Calculated properties

compound	space group	system	functional	remark	result
Mg7Sc16VO32	P-43m	-	r2SCAN0	the magnetic order is undecided	net magnetic moment μ 0.05 μ_B/atom
Y2NiPt2	Immm	-	DFT-r2SCAN	-	cell volume per atom 19.8 Å^3/atom
strontium hexafluorosilicate (SrSiF6)	R-3	-	DFT-r2SCAN	-	formation energy per atom -3.73 eV atom⁻¹
Ti2Cu	I4/mmm	-	DFT-r2SCAN	-	Δa/a (%) per 1% ΔV/V 0.33; % change in c per 1% change in cell volume 0.33
TiPtCu2	P21/m	-	DFT-r2SCAN	-	electronic DOS at the Fermi energy 0.65 per eV per atom
Bi4Cu3V2O14	P-1	-	DFT-r2SCAN	-	V–O nearest-neighbor distance 1.69 Å; Cu–O nearest-neighbor distance 1.91 Å; Bi–O nearest-neighbor distance 2.24 Å
PaHSe2	R3m	-	r2SCAN+rVV10	-	modulus of rigidity (G) 23.5 GPa; E-modulus 59.4 GPa; Poisson's ratio ν 0.27; density ρ 7.50 g cm⁻³; incompressibility K 31.0 GPa; universal elastic anisotropy index 8.9
Sc5Cu4Al	P4/mmm	+4.5% strain along the [100] axis, no transverse cell relaxation	PET-OMat-S (machine-learned potential)	-	E(ε) − E(0) 11.82 meV per atom; uniaxial stress (tension positive) 4.608 GPa
Mn3CrTe4	P-3m1	-	DFT-r2SCAN	-	imaginary part of the interband dielectric function at 0.5 eV 1.2; imaginary part of the interband dielectric function at 0.75 eV 7.2; imaginary part of the interband dielectric function at 1 eV 10; imaginary part of the interband dielectric function at 1.25 eV 6.9; imaginary part of the interband dielectric function at 1.5 eV 8.6; imaginary part of the interband dielectric function at 2 eV 9.3
Zr3V3N	Fd-3m	-	DFT-r2SCAN	-	relative change in magnetic moment per unit volumetric strain, (dM/M)/(dV/V) 6.11; incompressibility K 132 GPa
CaNiSn2	Cmcm	-	DFT-r2SCAN	-	Ni–Sn nearest-neighbor distance 2.66 Å; Ca–Ni nearest-neighbor distance 3.04 Å
TaCoIrCu	F-43m	-	DFT-r2SCAN	-	unscreened Drude plasma energy 3.53 eV; lowest plasmon energy 15.94 eV; solar absorptance αs (opaque) 44 %; luminous transmittance of a 10 nm thick film 21 %; mean imaginary dielectric constant ε₂ due to interband transitions at wavelengths of 800 to 2500 nm 37
Sc2NiCu	P4/mmm	-	DFT-r2SCAN	-	absorption cross section per particle volume (C_abs/V) for a small sphere immersed in water, 400 to 700 nm 24 μm²/μm³; absorption cross section per particle volume (C_abs/V) for a small sphere immersed in water, 700 to 1350 nm 10 μm²/μm³
Rb2Na4Ag2SO3	Pm	-	DFT (LDA)	-	electron effective mass 0.68 m_0
WBC	P2/m	1:1 superlattice	DFT-HSE06	-	density of states within about 0.4 eV of the Fermi energy 0.244 states/eV per atom
Ti2Ta2O9	I41/amd	-	DFT-r2SCAN	-	net magnetic moment μ 0.00 μ_B/atom
Pd3Pt3In2	Pmmm	-	DFT-r2SCAN	-	modulus of rigidity (G) 51.7 GPa; E-modulus 142 GPa; Poisson's ratio ν 0.37; density ρ 14.6 g cm⁻³; incompressibility K 188 GPa; universal elastic anisotropy index 1.2
Zr2SnPtSe8	P3m1	+3% biaxial strain in the (0001) plane	r2SCAN+D3(BJ)	-	lowest zone-center optical phonon frequency (negative if imaginary) 16.66 1/cm
Mg3Rh3Ga	Cmmm	-	DFT-r2SCAN	-	n(Rh 4d) per atom summed over filled states 8.8; rhodium 4d band centre (filled states only, Fermi level at zero) -2.13 eV; n(Ga 4s) per atom summed over filled states 1.3; gallium 4s band centre (filled states only, Fermi level at zero) -6.80 eV; n(Ga 4p) per atom summed over filled states 2.4; gallium 4p band centre (filled states only, Fermi level at zero) -3.28 eV
monolayer α-In2Se3 (octahedral In down) on Tl(0001)	-	-	r2SCAN+rVV10	-	unrelaxed work of separation W_sep 0.624 J/m2; vertical distance between the monolayer and the surface 2.892 Å; contact work function 3.632 eV
Cs2RbAsF6	Fm-3m	uniaxial strain ε = -0.8% along [110]	DFT-r2SCAN	-	lowest zone-center optical phonon frequency (negative if imaginary) -75.98 1/cm
Hg4SeTe3	Pmn21	P dopant on a Se site (P_Se), sublattice concentration 1/4	PET-OMat-S (machine-learned potential)	-	substitutional energy 0.96 eV
AlGaAs2 (001)–ErSb interface	-	-	DFT-r2SCAN	-	interfacial energy per unit area (γ_int) 0.55 J/m2
NiRuCu3	Imm2	+3.38% shear, axes [010] and [100]	DFT-HSE06	-	calculated band-gap energy 0.00 eV